## tetragonal TaNbNi<sub>8</sub>Al<sub>2</sub> in P-4m2, No. 115
r2SCAN results
cell volume: 145.7 Å³
number of atoms in the cell: 12

## tetragonal Co<sub>3</sub>Ni<sub>2</sub>Si<sub>10</sub> in I4/mmm, No. 139
GFN1-xTB (tight binding) results
cell volume: 421.6 Å³
number of formula units Z: 2
volume per atom: 14.05 Å³

## rhombohedral TlGa<sub>3</sub>(BO<sub>3</sub>)<sub>4</sub> in R-3c, No. 167
r2SCAN+rVV10 results
unit cell volume (hexagonal axes): 1108 Å³
number of atoms in the cell: 120
volume per atom: 9.230 Å³

## monoclinic Ti<sub>5</sub>Co<sub>2</sub> in C2/c, No. 15
r2SCAN+rVV10 results
unit-cell volume: 423.1 Å³
number of formula units Z: 4

## K2Pb2S3 in C2/c
r2SCAN results
cell volume: 943.3 Å³
number of atoms in the cell: 28

## cubic MgYAu<sub>2</sub> in Fm-3m, No. 225
PBEsol results
cell volume V (Z = 4): 319.9 Å³

## tetragonal Co<sub>3</sub>GeAl<sub>2</sub> in P4/mmm, No. 123
LDA results
cell volume: 66.23 Å³
number of atoms in the cell: 6

## rhombohedral K<sub>2</sub>BaSrI<sub>6</sub> in R3, No. 146
PBEsol results
unit cell volume (hexagonal axes): 1454 Å³
number of atoms in the cell: 30

## trigonal Cr<sub>4</sub>Mn<sub>2</sub>CAs in P-3m1, No. 164
r2SCAN results
unit-cell volume: 90.26 Å³
number of formula units Z: 1

## tetragonal AgZnSbO<sub>4</sub> in I-4, No. 82
r2SCAN results
unit-cell volume: 226.7 Å³
number of formula units Z: 2
volume per atom: 16.19 Å³

## hexagonal SnZnTe<sub>2</sub> in P6<sub>3</sub>mc, No. 186
LDA results
cell volume: 249.8 Å³
number of atoms in the cell: 8

## monoclinic La<sub>7</sub>Ir<sub>5</sub> in C2/m, No. 12
r2SCAN results
volume of the conventional unit cell (24 atoms): 671.3 Å³

## Bi6Po2Te4Se3 in C2/m
r2SCAN+D4 results
conventional cell volume (30 atoms): 1010 Å³

## monoclinic Ge<sub>2</sub>Sb<sub>2</sub>STe<sub>4</sub> in Cm, No. 8
r2SCAN results
volume of the conventional unit cell: 557.8 Å³
number of formula units Z: 2

## monoclinic KCr<sub>5</sub>Te<sub>8</sub> in C2/m, No. 12
r2SCAN results
volume of the unit cell: 773.6 Å³
number of formula units Z: 2

## rhombohedral Ti<sub>14</sub>W<sub>4</sub>B<sub>4</sub>C<sub>17</sub> in R-3m, No. 166
r2SCAN results
conventional cell volume (hexagonal axes, 117 atoms): 1157 Å³
volume per atom: 9.890 Å³

## CsCl-type AuLi in Pm-3m
PBEsol results
remark: doubtful
volume of the conventional unit cell: 29.20 Å³
number of atoms in the cell: 2

## cubic BaTiO<sub>3</sub> in Pm-3m, No. 221
PBE+SOC results
unit cell volume: 65.69 Å³
number of atoms in the cell: 5
volume per atom: 13.14 Å³

## NaInSe2 in R-3m
revPBE+D3 results
unit cell volume (hexagonal axes): 278.8 Å³
number of formula units Z: 3

## rhombohedral Al<sub>4</sub>GaPAs<sub>4</sub> in R3m, No. 160
r2SCAN results
cell volume (hexagonal axes): 670.9 Å³
number of formula units Z: 3

## trigonal Cu<sub>2</sub>InAlO<sub>4</sub> in P-3m1, No. 164
RPBE results
volume of the unit cell: 100.7 Å³
number of atoms in the cell: 8

## tetragonal Cs<sub>2</sub>PtH<sub>2</sub> in I4/mmm, No. 139
HSE06 results
unit cell volume (10 atoms): 271.3 Å³

## Ca15Zn4BeO20 in P1
r2SCANh results
cell volume: 520.8 Å³
number of formula units Z: 1

## orthorhombic InB<sub>5</sub>N<sub>6</sub> in Amm2, No. 38
SevenNet-0+D3(BJ) (machine-learned potential) results
conventional cell volume: 265.3 Å³
number of formula units Z: 2

## KTlTiF6 in P3m1
AM05 results
cell volume: 144.4 Å³
number of formula units Z: 1

## tetragonal LaYGeMoO<sub>8</sub> in I-4, No. 82
vdW-DF-cx results
volume of the conventional unit cell: 306.1 Å³
number of formula units Z: 2

## orthorhombic GaAs in Cmc2<sub>1</sub>, No. 36
optB88-vdW results
volume of the unit cell (8 atoms): 192.7 Å³

## Cu3Zn2Ga8 in P2/m
r2SCAN results
volume of the unit cell: 208.5 Å³
number of formula units Z: 1

## rhombohedral C<sub>4</sub>Cl<sub>3</sub>CoO<sub>4</sub>Sn in R3, No. 146
HSE06+D3 results
unit-cell volume (hexagonal axes, 39 atoms): 822.9 Å³

## trigonal Li<sub>2</sub>Pd<sub>3</sub>Cu<sub>2</sub> in P-3m1, No. 164
r2SCAN results
cell volume V (Z = 1): 93.17 Å³

## cubic Sc<sub>4</sub>Ga<sub>2</sub>O in Fd-3m, No. 227
r2SCAN results
unit cell volume (Z = 16): 1934 Å³

## orthorhombic TaTi<sub>2</sub>Cr<sub>3</sub>P<sub>3</sub> in Amm2, No. 38
r2SCAN results
volume of the unit cell: 230.2 Å³
number of atoms in the cell: 18